orthorhombic dicalcium stannide by HSE06 => volume of the conventional unit cell (Z = 4) 387.1 Å³
BaIn₂Bi (P4/mmm) by r²SCAN+rVV10 => volume of the conventional unit cell 127.1 Å³, number of formula units Z 1
A15 Nb₃Te by AM05 => volume of the conventional unit cell (Z = 2) 142.7 Å³
Cs₂RbTcO₄ (I4̄2m) by HSE06 => volume of the conventional unit cell (16 atoms) 389.1 Å³
rutile stannic oxide (P4₂/mnm) by r²SCANh => volume of the conventional unit cell 71.70 Å³, number of formula units Z 2, volume per atom 11.95 Å³
Ta2CoB2 (Immm) by r2SCAN => volume of the conventional unit cell (Z = 2) 109.4 Å³
Zn₂In₂S₅ (R3m) by AM05 => volume of the conventional unit cell (hexagonal axes) 590.0 Å³, number of formula units Z 3
Hf₂TaMo₃ (Cmm2) by PBEsol => volume of the conventional unit cell (Z = 2) 208.5 Å³
CdI2-type manganese iodide by r²SCAN+rVV10 => volume of the conventional unit cell (Z = 1) 100.1 Å³, volume per atom 33.35 Å³
InBi2Te (P-3m1) by r²SCAN+rVV10 => volume of the conventional unit cell 291.8 Å³, number of formula units Z 2, volume per atom 36.47 Å³
CsScS₂ (R3̄m) by r²SCAN+rVV10 => volume of the conventional unit cell (hexagonal axes) 306.0 Å³, number of formula units Z 3
BaMg₂AgSi (I4mm) by r2SCAN => volume of the conventional unit cell 252.1 Å³, number of formula units Z 2